Computed values

Formula & Space group & Method & Remark & Result \\
\hline
In3Al2Sb2As3 & R3m & r2SCAN+D3(BJ)-ATM & - & unit cell volume (hexagonal axes, 30 atoms) 853.1 Å³ \\
La2RhPt3P4 (lanthanum rhodium platinum phosphide) & P-4m2 & r2SCAN meta-GGA & - & unit cell volume (10 atoms) 177.8 Å³ \\
CaCo2Si2 (calcium cobalt silicide) & I4/mmm & r2SCAN meta-GGA & - & unit cell volume 147.1 Å³; number of formula units Z 2 \\
HfPdMn & I4mm & BEEF-vdW & not the ground state & unit cell volume 102.4 Å³; number of formula units Z 2; volume per atom 17.07 Å³ \\